Computed values

Calculations on HfCu8Au3 (R3m) with DFT (r2SCAN) yield a mean Bader basin volume V_Bader of Hf of 13.1 Å³, a mean Bader basin volume V_Bader of Cu of 11.6 Å³ and a mean Bader basin volume V_Bader of Au of 19.2 Å³.